First-principles data

## Tl₂Rb₂Te₂S in C2/m
r2SCAN+rVV10 results
field gradient Vzz (Rb): 4.82 ×10²¹ V/m²
field gradient's asymmetry (Rb): 0.17
quadrupole coupling size (Rb): 15.6 MHz
highest NQR line (Rb): 7.81 MHz
field gradient Vzz (Tl): -16.2 ×10²¹ V/m²
field gradient's asymmetry (Tl): 0.83

## In₂Mg₁₅La₂ in R3̄m
r2SCAN meta-GGA results
field gradient Vzz (La): 0.57 ×10²¹ V/m²
field gradient's asymmetry (La): 0.00
quadrupole coupling size (La): 2.83 MHz
highest NQR line (La): 0.606 MHz
field gradient Vzz (In): -3.17 ×10²¹ V/m²
field gradient's asymmetry (In): 0.00

## PbHSe in P2₁/c
r2SCAN+rVV10 results
field gradient Vzz (Se): 0.24 ×10²¹ V/m²
field gradient's asymmetry (Se): 0.58

## Y₄Sb₂Te in I4̄2d
r2SCAN+rVV10 results
field gradient Vzz (Y): -1.73 ×10²¹ V/m²
field gradient's asymmetry (Y): 0.05
field gradient Vzz (Sb): 7.62 ×10²¹ V/m²
field gradient's asymmetry (Sb): 0.26
quadrupole coupling size (Sb): 100 MHz
highest NQR line (Sb): 29.6 MHz